First-principles data

When FrCeCuTe3 (Cmcm) is calculated with r²SCAN+rVV10, the energy above the convex hull is 0.0 meV/atom, the mass per unit volume is 6.26 g cm⁻³ and the ΔH$_{f}$ (incl. SOC) is -1.137 eV per atom.

When Pr$_{2}$CrO$_{6}$ (praseodymium chromium oxide) (C2/c) is calculated with DFT (r2SCAN) (remark: 4f levels left out), the energy above the convex hull is 0.0 meV/atom and the mass per unit volume is 5.73 g cm⁻³.

We ran r²SCAN+rVV10 on Ba$_{3}$Sb$_{2}$O (Pbam) and found that its energy above the convex hull is 0.0 meV/atom, its atomisation energy per atom is 4.31 eV per atom, its mass per unit volume is 5.55 g cm⁻³ and its ΔH$_{f}$ (incl. SOC) is -1.789 eV per atom.

We ran r²SCAN+rVV10 on C$_{4}$H$_{14}$F$_{5}$N$_{2}$Sc (Ibam) and found that its energy above the convex hull is 45 meV/atom, its atomisation energy per atom is 4.28 eV per atom and its mass per unit volume is 1.81 g cm⁻³.

We ran r²SCAN+rVV10 on UI2Cl (Cmcm) and found that its energy above the convex hull is 16 meV/atom, its atomisation energy per atom is 4.16 eV per atom, its mass per unit volume is 6.26 g cm⁻³ and its ΔH$_{f}$ (incl. SOC) is -1.548 eV per atom.

When vanadium pentoxide (Pbam) is calculated with DFT (r2SCAN), the energy above the convex hull is 62 meV/atom, the atomisation energy per atom is 5.78 eV per atom and the mass per unit volume is 3.16 g cm⁻³. When V2O5 (Pmmn) is measured, the cohesive energy is 5.6292 eV per atom (0 K) and the density is 3.4 g/cm³ (given as relative density).

When AcBO$_{3}$ (Pnma) is calculated with DFT (r2SCAN), the energy above the convex hull is 0.0 meV/atom, the atomisation energy per atom is 7.01 eV per atom, the mass per unit volume is 7.01 g cm⁻³ and the ΔH$_{f}$ (incl. SOC) is -3.362 eV per atom.

When Zn$_{4}$AsNBr$_{2}$ (I$\bar{4}$) is calculated with DFT (r2SCAN), the energy above the convex hull is 29 meV/atom, the atomisation energy per atom is 2.52 eV per atom and the mass per unit volume is 4.99 g cm⁻³.

We ran r²SCAN+rVV10 on Sr6CuSb2 (P-62m) and found that its energy above the convex hull is 89 meV/atom, its atomisation energy per atom is 3.02 eV per atom, its mass per unit volume is 4.26 g cm⁻³ and its ΔH$_{f}$ (incl. SOC) is -0.647 eV per atom.

When Ba$_{4}$La$_{2}$Cu$_{2}$O$_{9}$ (barium lanthanum copper oxide) (P$\bar{4}$n2) is calculated with DFT (r2SCAN), the energy above the convex hull is 0.0 meV/atom, the atomisation energy per atom is 5.54 eV per atom and the mass per unit volume is 6.44 g cm⁻³.

When C$_{6}$H$_{16}$Cl$_{2}$N$_{4}$O$_{10}$ (P2$_{1}$/c) is calculated with r²SCAN+rVV10, the energy above the convex hull is 547 meV/atom, the atomisation energy per atom is 3.89 eV per atom and the mass per unit volume is 1.87 g cm⁻³.

When Ba2CaAg2CuF14 (C2/c) is calculated with r²SCAN+U, the energy above the convex hull is 26 meV/atom and the mass per unit volume is 5.02 g cm⁻³.

We ran r²SCAN+U on Rb$_{2}$CrCl$_{2}$F$_{4}$ (I4/mmm) and found that its energy above the convex hull is 61 meV/atom and its mass per unit volume is 3.31 g cm⁻³.

When Rb(UO$_{2}$)$_{2}$(C$_{2}$O$_{4}$)$_{2}$(OH)·2H$_{2}$O (P2$_{1}$/m) is calculated with r²SCAN+U, the energy above the convex hull is 67 meV/atom and the mass per unit volume is 3.85 g cm⁻³.

We ran r²SCAN+U on CoRbSbF6 (P3) and found that its energy above the convex hull is 87 meV/atom, its mass per unit volume is 4.10 g cm⁻³ and its ΔH$_{f}$ (incl. SOC) is -2.530 eV per atom.

When AuCs3Te (P21/m) is calculated with r²SCAN+rVV10, the energy above the convex hull is 17 meV/atom, the atomisation energy per atom is 2.60 eV per atom, the mass per unit volume is 5.26 g cm⁻³ and the ΔH$_{f}$ (incl. SOC) is -0.849 eV per atom.

When C$_{24}$H$_{18}$CuN$_{8}$O$_{2}$ (P$\bar{1}$) is calculated with r²SCAN+rVV10, the energy above the convex hull is 300 meV/atom, the atomisation energy per atom is 5.16 eV per atom and the mass per unit volume is 1.71 g cm⁻³.

When TlCrGeCl6 (P312) is calculated with r²SCAN+U+rVV10, the energy above the convex hull is 67 meV/atom, the mass per unit volume is 3.57 g cm⁻³ and the ΔH$_{f}$ (incl. SOC) is -1.120 eV per atom.

We ran DFT (r2SCAN) on monoclinic calcium pyroniobate and found that its energy above the convex hull is 0.0 meV/atom, its atomisation energy per atom is 6.56 eV per atom and its mass per unit volume is 4.49 g cm⁻³. As measured, Ca2Nb2O7 (P21) has a density of 4.39 g/cm³.

When K$_{3}$PrHo$_{2}$Te$_{6}$ (potassium praseodymium holmium telluride) (C2/m) is calculated with r²SCAN+rVV10 (remark: 4f levels left out), the energy above the convex hull is 4 meV/atom, the mass per unit volume is 5.28 g cm⁻³ and the ΔH$_{f}$ (incl. SOC) is -1.639 eV per atom.

When Tl6SeBr2Cl2 (C2/m) is calculated with r²SCAN+rVV10, the energy above the convex hull is 48 meV/atom, the atomisation energy per atom is 2.90 eV per atom, the mass per unit volume is 7.22 g cm⁻³ and the ΔH$_{f}$ (incl. SOC) is -0.785 eV per atom.

We ran r²SCAN+U on CsBe2UF8 (R32) and found that its energy above the convex hull is 73 meV/atom and its mass per unit volume is 4.47 g cm⁻³.

When K$_{2}$U$_{2}$PuSe$_{6}$ (potassium uranium plutonium selenide) (C2/m) is calculated with r²SCAN+rVV10, the energy above the convex hull is 16 meV/atom, the atomisation energy per atom is 4.75 eV per atom, the mass per unit volume is 5.93 g cm⁻³ and the ΔH$_{f}$ (incl. SOC) is -1.668 eV per atom.

We ran r²SCAN+rVV10 on C$_{6}$H$_{3}$ClN$_{2}$O$_{4}$ (P2$_{1}$2$_{1}$2$_{1}$) and found that its energy above the convex hull is 638 meV/atom, its atomisation energy per atom is 4.81 eV per atom and its mass per unit volume is 1.82 g cm⁻³.

When Tl(H$_{2}$S)(SH) (P$\bar{1}$) is calculated with r²SCAN+rVV10, the energy above the convex hull is 29 meV/atom, the atomisation energy per atom is 2.80 eV per atom, the mass per unit volume is 4.14 g cm⁻³ and the ΔH$_{f}$ (incl. SOC) is -0.186 eV per atom.

When C18H32CdN6O6S2 (P-1) is calculated with r²SCAN+rVV10, the energy above the convex hull is 156 meV/atom, the atomisation energy per atom is 4.43 eV per atom and the mass per unit volume is 1.82 g cm⁻³.

When La$_{2}$Nb$_{3}$O$_{8}$S$_{2}$ (Pnnm) is calculated with DFT (r2SCAN), the energy above the convex hull is 0.0 meV/atom, the atomisation energy per atom is 6.72 eV per atom and the mass per unit volume is 5.54 g cm⁻³.

When EuSi$_{6}$ON$_{8}$ (Imm2) is calculated with DFT (r2SCAN), the energy above the convex hull is 29 meV/atom, the atomisation energy per atom is 5.96 eV per atom and the mass per unit volume is 3.91 g cm⁻³.

When Ra$_{2}$LaNbO$_{6}$ (radium lanthanum niobium oxide) (C2/m) is calculated with DFT (r2SCAN), the energy above the convex hull is 0.0 meV/atom, the atomisation energy per atom is 6.27 eV per atom, the mass per unit volume is 7.73 g cm⁻³ and the ΔH$_{f}$ (incl. SOC) is -3.238 eV per atom.

When BaCu2P2S6 (P-1) is calculated with DFT (r2SCAN), the energy above the convex hull is 77 meV/atom, the atomisation energy per atom is 3.87 eV per atom and the mass per unit volume is 3.35 g cm⁻³.

When BaSrB$_{2}$O$_{5}$ (P2$_{1}$/c) is calculated with DFT (r2SCAN), the energy above the convex hull is 0.0 meV/atom, the atomisation energy per atom is 6.39 eV per atom and the mass per unit volume is 4.09 g cm⁻³.

We ran DFT (r2SCAN) on SrMgSi (Pnma) and found that its energy above the convex hull is 12 meV/atom, its atomisation energy per atom is 3.19 eV per atom and its mass per unit volume is 3.05 g cm⁻³.